Computed values

Ga₂CoCa [#166] by r²SCAN -> mean Bader basin volume (Ca) 14.8 Å³, mean Bader basin volume (Co) 19.0 Å³, mean Bader basin volume (Ga) 20.9 Å³
InAl3N2As2 [P3m1] by r²SCAN -> lowest optical phonon at the zone centre (negative if imaginary) 58.76 cm⁻¹
strontium tellurite (SrTeO₃) [#14], (10-1) face, O termination above O and O, from the bulk band edges by r²SCAN -> surface electron affinity 2.3 eV
Fe₂La₃B₂N₃ [#139] by r²SCAN -> bulk modulus 139 GPa
CdZnSi2SbP3 [P1] by HSE06 -> energy of mixing from CdZnSi2P4 and CdZnSi2Sb4 in the I-4 structure 40.99 meV/atom
a-SiO₂/largely crystalline HfO₂ with a layer of (Sm,Al)Ox, Sm:Al = 75:25 by r²SCAN (remark: a learned potential made the glass) -> threshold shift -0.410 V, added thickness 2.589 Å, energy per cation from its crystalline oxide -0.105 eV
Ga₂ZnTe₂S₂ [#1], free holes by r²SCAN + SOC -> Seebeck coefficient at 600 K (doping 1e+18 per cm³) 624 μV/K, Seebeck coefficient at 600 K (doping 1e+19 per cm³) 426 μV/K, Seebeck coefficient at 600 K (doping 1e+20 per cm³) 238 μV/K, Seebeck coefficient at 600 K (doping 1e+21 per cm³) 98 μV/K
Al₅W₂Ti [#123] by MACE-MPA-0 (machine-learned potential) -> lowest optical phonon at the zone centre (negative if imaginary) 85.88 cm⁻¹
Ba2MgSi2O7 [C2/c], Ba on Mg's site by r²SCAN with HSE06 band edges -> emission width at 300 K (electron capture at charge +1) 0.75 eV
In₅CN₄ [#87] by PBEsol -> volume 13 Å³/atom
AgCu2Sn4 [R-3m] by rev-vdW-DF2 -> density of states within about 0.2 eV of the Fermi level 0.408 states/eV per atom
Mo₆ScGd₇O₃₀ [#148], temperature: 300 by Boltzmann equation in the hybrid HSE06 (remark: without scattering by spins) -> mean lattice thermal conductivity at 300 K by the Boltzmann equation in HSE06 1.42 W/(m K), lattice thermal conductivity in its worst direction at 300 K by the Boltzmann equation in HSE06 1.38 W/(m K), ratio of the best direction's lattice thermal conductivity to the worst's at 300 K by the Boltzmann equation in HSE06 1.09